First-principles data

Formula	Space group	System	Functional	Result
Bi12SbO20	I23, cubic	-	DFT (r2SCAN)	calculated band gap with spin-orbit coupling 0.00 eV
BiSc6Sb5	C2/m, monoclinic	-	r2SCAN+rVV10	calculated band gap with spin-orbit coupling 0.00 eV
ordered CaHf0.125Ti0.875O3	I4/m, tetragonal	-	hybrid DFT (HSE06)	calculated band gap with spin-orbit coupling 3.98 eV; density 4.45 g/cm³; energy above competing phases 30 meV/atom
Fe8TaSc3	R3m, rhombohedral	-	DFT (r2SCAN)	calculated band gap with spin-orbit coupling 0.00 eV
GaZn3Ir2	C2/c, monoclinic	-	DFT (r2SCAN)	calculated band gap with spin-orbit coupling 0.00 eV
Tl3Rh2NpSe6	C2/m	-	DFT (r2SCAN)	calculated band gap with spin-orbit coupling 0.00 eV
NiHfSi	Pnma, orthorhombic	-	hybrid DFT (HSE06)	calculated band gap with spin-orbit coupling 0.00 eV
NaAuScTe3	Cmcm	-	hybrid DFT (HSE06)	calculated band gap with spin-orbit coupling 0.00 eV
Bi4Sr12PN3	Im-3m, cubic	-	hybrid DFT (HSE06)	calculated band gap with spin-orbit coupling 0.46 eV
Na2TlCu2Cl6	P-1	-	r2SCAN+rVV10	calculated band gap with spin-orbit coupling 0.00 eV
GaAs0.756Sb0.244	F-43m, cubic	statistically disordered mixed crystal	hybrid DFT (HSE06)	calculated band gap with spin-orbit coupling 0.96 eV; calculated gap bowing 1.12 eV
Sn2In6Mg	P-3m1, trigonal	-	DFT (r2SCAN)	calculated band gap with spin-orbit coupling 0.00 eV
Nb5TaC6	C2/m, monoclinic	-	DFT (r2SCAN)	calculated band gap with spin-orbit coupling 0.00 eV
Sn4AgCo	C2/c, monoclinic	-	DFT (r2SCAN)	calculated band gap with spin-orbit coupling 0.00 eV
AlAu2Te3	Cc, monoclinic	-	hybrid DFT (HSE06)	calculated band gap with spin-orbit coupling 0.00 eV
Y4CoBi	P21/c	-	DFT (r2SCAN)	calculated band gap with spin-orbit coupling 0.00 eV
ZnAuCuNi	F-43m, cubic	-	DFT (r2SCAN)	calculated band gap with spin-orbit coupling 0.00 eV
Ta2Ba3O7	Cmmm, orthorhombic	-	hybrid DFT (HSE06)	calculated band gap with spin-orbit coupling 0.00 eV
W2MgO6	Pmn21, orthorhombic	-	r2SCAN+U	calculated band gap with spin-orbit coupling 0.72 eV
Zn2PtNi	I4/mmm, tetragonal	-	DFT (r2SCAN)	calculated band gap with spin-orbit coupling 0.00 eV
Au2GdLi	P63/mmc, hexagonal	-	DFT (r2SCAN)	calculated band gap with spin-orbit coupling 0.00 eV
ZnGe0.25Sn0.75P2	I-42d, tetragonal	statistically disordered mixed crystal	hybrid DFT (HSE06)	calculated band gap with spin-orbit coupling 1.69 eV
ZnPd12Sb3	P4/mmm, tetragonal	-	DFT (r2SCAN)	calculated band gap with spin-orbit coupling 0.00 eV
Sn8CoY4	Pmm2, orthorhombic	-	DFT (r2SCAN)	calculated band gap with spin-orbit coupling 0.00 eV
Bi3La4As	Cmmm, orthorhombic	-	hybrid DFT (HSE06)	calculated band gap with spin-orbit coupling 0.00 eV
NbAuZn	I4mm	-	DFT (r2SCAN)	calculated band gap with spin-orbit coupling 0.00 eV
Ac2H5	I41/amd, tetragonal	-	DFT (r2SCAN)	calculated band gap with spin-orbit coupling 0.00 eV
Bi3Ca4Sr2F2	I4/mmm, tetragonal	-	r2SCAN+rVV10	calculated band gap with spin-orbit coupling 0.00 eV
Ga6Au3Ba2	P-62m, hexagonal	-	DFT (r2SCAN)	calculated band gap with spin-orbit coupling 0.00 eV
La0.762Y0.238OF	P4/nmm, tetragonal	statistically disordered mixed crystal	hybrid DFT (HSE06)	calculated band gap with spin-orbit coupling 6.30 eV; calculated least direct gap 6.52 eV; calculated gap bowing 1.01 eV
ZnNb6Ta	Amm2, orthorhombic	-	DFT (r2SCAN)	calculated band gap with spin-orbit coupling 0.00 eV
ordered Mg0.5Zn1.5PtSi	P3m1, trigonal	-	DFT (r2SCAN)	calculated band gap with spin-orbit coupling 0.00 eV